DFT results

compound & space group & functional & remark & result \\
\hline
TlTaO$_{3}$ & Fd$\bar{3}$m & LAK & - & cell volume V (Z = 16) 1248 Å³ \\
CaTe & P6$_{3}$/mmc & r²SCAN & - & volume of the conventional unit cell 159.4 Å³; number of formula units Z 2; volume per atom 39.85 Å³ \\
BaPbTi$_{2}$O$_{6}$ & Amm2 & PBE & doubtful: it relaxed to a cell whose proportions differ from the given one's by over 8% & unit-cell volume (Z = 2) 278.3 Å³; volume per atom 13.91 Å³ \\
Mg$_{4}$Nb$_{2}$O$_{9}$ & P6$_{3}$/m & r²SCAN & - & cell volume V (30 atoms) 331.7 Å³ \\
CdZnS2 & I-42d & r²SCAN & - & unit cell volume 356.2 Å³; number of formula units Z 4 \\
Ta$_{8}$In & I4/mmm & r2SCAN+SOC & - & unit cell volume (18 atoms) 331.3 Å³ \\
SiSn & F$\bar{4}$3m & PBEsol & - & volume of the unit cell 215.7 Å³; number of formula units Z 4 \\
La$_{3}$P$_{2}$Te & Immm & OFR2 & - & unit cell volume 346.5 Å³; number of formula units Z 2 \\
TiTaGe2Si2 & F222 & PBEsol & - & cell volume V 356.5 Å³; number of atoms in the cell 24 \\
Ca$_{2}$LaNbO$_{6}$ & C2/m & r²SCAN & - & conventional cell volume (Z = 2) 285.7 Å³ \\
Heusler LaAu2In & Fm-3m & r²SCAN & - & conventional cell volume (16 atoms) 373.4 Å³; volume per atom 23.34 Å³ \\
V(P$_{2}$)(PO$_{4}$) & P4/n & r2SCAN+U & - & unit cell volume 284.6 Å³; number of formula units Z 2; volume per atom 17.79 Å³ \\